compound, symmetry, method, result
BaPbCu₂F₈, No. 97, r2SCAN+U, ΔE_hull 21 meV/atom; density 5.57 g/cm³; formation energy per atom including spin-orbit coupling -2.602 eV/atom
FrCdCl3, Pm-3m, DFT-r2SCAN, lowest zone-centre optic mode frequency (negative when imaginary) 49.96 cm^-1; mean clamped-ion dielectric constant 3.281; directionally averaged long-wavelength refractive index 1.811; refractive index difference ne − no 0.000